crystal; symmetry; system; functional; electronic specific heat coefficient Cel/T [mJ/(mol K²)]
orthorhombic Ni2SrZn2; Fmmm, No. 69; -; PBEsol+DMFT; 6.105
orthorhombic MoTa3W2; Cmmm, No. 65; -; PBEsol+DMFT; 10.038
hexagonal Ni2PTe2; P6_3/mmc, No. 194; 2D sheet, 1-layer; PBEsol+DMFT; 6.005
tetragonal InNi2Si2; I4/mmm, No. 139; -; PBEsol+DMFT; 5.840